{"formula": "Zr3N2", "sg": "R-3c", "case": "(11-20) surface", "xc": "r²SCAN", "E_surf [J m⁻²]": 2.36}
{"formula": "In3GaBi4", "sg": "P-43m", "case": "(210) surface", "xc": "r2SCAN+rVV10", "E_surf [J m⁻²]": 0.45}
{"formula": "barium cadmium niobate (Ba₃CdNb₂O₉)", "sg": "P3̄m1", "case": "(101̄0)-oriented surface", "xc": "r²SCAN", "E_surf [J m⁻²]": 1.02}
{"formula": "Cd₃SiAs₆(010) slab", "sg": "Pnn2", "xc": "r2SCAN+rVV10", "E_surf [J m⁻²]": 0.48}
{"formula": "Tl₃SeF(100) slab", "sg": "P2₁/m", "case": "15.2 Å slab", "xc": "HSE", "remark": "doubtful: it includes the strain energy of another functional's geometry", "E_surf [J m⁻²]": 0.12}
{"formula": "PaOs₃B(112̄2) slab", "sg": "P6̄m2", "xc": "r²SCAN", "E_surf [J m⁻²]": 2.01}
{"formula": "half-Heusler HfRhAs(110) slab", "sg": "F4̄3m", "case": "8.5 Å slab", "xc": "PET-MAD-S 1.6 (machine-learned potential)", "E_surf [J m⁻²]": 1.89}
{"formula": "CoPtCu₄(112̄0) slab", "sg": "P3̄m1", "case": "7.8 Å slab", "xc": "BEEF-vdW", "remark": "doubtful: it includes the strain energy of another functional's geometry", "E_surf [J m⁻²]": 1.62}
{"formula": "Cu₂Au(010) slab", "sg": "Cmmm", "xc": "r²SCAN", "E_surf [J m⁻²]": 1.18}
{"formula": "Ba₂AuN(112̄0) slab", "sg": "R3m", "case": "7.9 Å slab", "xc": "HISS", "remark": "doubtful: it includes the strain energy of another functional's geometry", "E_surf [J m⁻²]": 0.30}
{"formula": "Cu₂CdGeS₃Te(010) slab", "sg": "Cm", "case": "11.9 Å slab", "xc": "r2SCAN+SOC", "remark": "doubtful: it includes the strain energy of another functional's geometry", "E_surf [J m⁻²]": 0.49}
{"formula": "Na2LiAl13Te20", "sg": "P1", "case": "(1-10) surface", "xc": "r²SCAN", "remark": "may be polar", "E_surf [J m⁻²]": 0.22}